First-principles data

* rhombohedral TlCaSeI (space group R3m): r2SCAN+SOC valence spin splitting 10 meV, valence spin splitting coefficient α 0.22 eV Å, conduction spin splitting 510 meV
* trigonal Cs₃NaZn₂Cl₈ (space group P-3m1): r2SCAN+SOC valence spin splitting 0.00 meV, valence spin splitting coefficient α 0.00 eV Å, conduction spin splitting 0.00 meV, conduction spin splitting coefficient α 0.00 eV Å
* tetragonal AuInSe₂ (space group P-42₁m): r2SCAN+SOC valence spin splitting 34 meV, valence spin splitting coefficient α 0.37 eV Å, conduction spin splitting 1 meV
* trigonal RbNaGeF₆ (space group P312): r2SCAN+SOC valence spin splitting 3 meV, conduction spin splitting 0.00 meV
* tetragonal ZnBr₂ (space group I4₁/acd): r2SCAN+SOC valence spin splitting 0.00 meV, valence spin splitting coefficient α 0.00 eV Å, conduction spin splitting 0.00 meV, conduction spin splitting coefficient α 0.00 eV Å
* rhombohedral As₂TeSe₂ (space group R-3m): r2SCAN+SOC valence spin splitting 0.00 meV, valence spin splitting coefficient α 0.00 eV Å, conduction spin splitting 0.00 meV, conduction spin splitting coefficient α 0.00 eV Å
* Ba2VN3 (space group Cmcm): r2SCAN+SOC valence spin splitting 0.00 meV, valence spin splitting coefficient α 0.00 eV Å, conduction spin splitting 0.00 meV, conduction spin splitting coefficient α 0.00 eV Å
* monoclinic Ca₂W₃O₈ (space group Cm): r2SCAN+SOC valence spin splitting 16 meV, conduction spin splitting 43 meV
* monoclinic C₅H₁₈Cl₃N₅O₃RuS (space group P2₁): r2SCAN+SOC valence spin splitting 2 meV, conduction spin splitting 2 meV
* monoclinic C₅H₉Cl₂N₃ (space group P2₁/c): r2SCAN+SOC valence spin splitting 0.00 meV, valence spin splitting coefficient α 0.00 eV Å, conduction spin splitting 0.00 meV, conduction spin splitting coefficient α 0.00 eV Å
* monoclinic YPdF₇ (space group P2₁/c): r2SCAN+SOC valence spin splitting 0.00 meV, valence spin splitting coefficient α 0.00 eV Å, conduction spin splitting 0.00 meV, conduction spin splitting coefficient α 0.00 eV Å
* triclinic C₁₃H₉Cl₂N₅ (space group P-1): r2SCAN+SOC valence spin splitting 0.00 meV, valence spin splitting coefficient α 0.00 eV Å, conduction spin splitting 0.00 meV, conduction spin splitting coefficient α 0.00 eV Å
* triclinic Li₂PbTiCl₈ (space group P-1): r2SCAN+SOC valence spin splitting 0.00 meV, valence spin splitting coefficient α 0.00 eV Å, conduction spin splitting 0.00 meV, conduction spin splitting coefficient α 0.00 eV Å
* monoclinic BaBeSiO₄ (space group Cm): r2SCAN+SOC valence spin splitting 0.00 meV, conduction spin splitting 0.00 meV
* Rb4P2O7 (space group P63/mmc): r2SCAN+SOC valence spin splitting 0.00 meV, valence spin splitting coefficient α 0.00 eV Å, conduction spin splitting 0.00 meV, conduction spin splitting coefficient α 0.00 eV Å
* trigonal Cs₂LaTa₆O₃Br₁₅ (space group P-31c): r2SCAN+SOC valence spin splitting 0.00 meV, valence spin splitting coefficient α 0.00 eV Å, conduction spin splitting 0.00 meV, conduction spin splitting coefficient α 0.00 eV Å
* KBCF6 (space group P21/c): r2SCAN+SOC valence spin splitting 0.00 meV, valence spin splitting coefficient α 0.00 eV Å, conduction spin splitting 0.00 meV, conduction spin splitting coefficient α 0.00 eV Å
* monoclinic Na₂Sn₃Br₈ (space group C2/m): r2SCAN+SOC valence spin splitting 0.00 meV, valence spin splitting coefficient α 0.00 eV Å, conduction spin splitting 0.00 meV, conduction spin splitting coefficient α 0.00 eV Å
* C8H10N4 (space group P21/c): r2SCAN+SOC valence spin splitting 0.00 meV, valence spin splitting coefficient α 0.00 eV Å, conduction spin splitting 0.00 meV, conduction spin splitting coefficient α 0.00 eV Å
* tetragonal Rb₂Ca₂AsP (space group P4mm): r2SCAN+SOC valence spin splitting 0.00 meV, conduction spin splitting 0.00 meV
* orthorhombic AgSbS₂ (space group Fdd2): r2SCAN+SOC valence spin splitting 20 meV, conduction spin splitting 91 meV, conduction spin splitting coefficient α 1.4 eV Å
* trigonal BaBePH (space group P3m1): r2SCAN+SOC valence spin splitting 18 meV, conduction spin splitting 3 meV, conduction spin splitting coefficient α 0.09 eV Å
* rhombohedral FrTl(SO₄)₂ (space group R-3): r2SCAN+SOC valence spin splitting 0.00 meV, valence spin splitting coefficient α 0.00 eV Å, conduction spin splitting 0.00 meV, conduction spin splitting coefficient α 0.00 eV Å
* triclinic ZnC₈O₄F₄·4H₂O (space group P-1): r2SCAN+SOC valence spin splitting 0.00 meV, valence spin splitting coefficient α 0.00 eV Å, conduction spin splitting 0.00 meV, conduction spin splitting coefficient α 0.00 eV Å
* CaTiSb(PO4)3 (space group R3c): r2SCAN+SOC valence spin splitting 5 meV, conduction spin splitting 0.00 meV
* rhombohedral B₆Sb (space group R-3m): r2SCAN+SOC valence spin splitting 0.00 meV, valence spin splitting coefficient α 0.00 eV Å, conduction spin splitting 0.00 meV, conduction spin splitting coefficient α 0.00 eV Å
* C16H14N8S2 (space group P21/c): r2SCAN+SOC valence spin splitting 0.00 meV, valence spin splitting coefficient α 0.00 eV Å, conduction spin splitting 0.00 meV, conduction spin splitting coefficient α 0.00 eV Å
* monoclinic Rb₂Tc₃Se₆ (space group C2/c): r2SCAN+SOC valence spin splitting 0.00 meV, valence spin splitting coefficient α 0.00 eV Å, conduction spin splitting 0.00 meV, conduction spin splitting coefficient α 0.00 eV Å
* cubic K₃AsSe₃ (space group P2₁3): r2SCAN+SOC valence spin splitting 30 meV, conduction spin splitting 13 meV
* monoclinic GaSnO₂Cl (space group P2₁/m): r2SCAN+SOC valence spin splitting 0.00 meV, valence spin splitting coefficient α 0.00 eV Å, conduction spin splitting 0.00 meV, conduction spin splitting coefficient α 0.00 eV Å
* trigonal Na₃BrCl₂ (space group P-3m1): r2SCAN+SOC valence spin splitting 0.00 meV, valence spin splitting coefficient α 0.00 eV Å, conduction spin splitting 0.00 meV, conduction spin splitting coefficient α 0.00 eV Å
* cubic NbIrCuIn (space group F-43m): r2SCAN+SOC valence spin splitting 0.00 meV, valence spin splitting coefficient α 0.09 eV Å, conduction spin splitting 12 meV, conduction spin splitting coefficient α 0.19 eV Å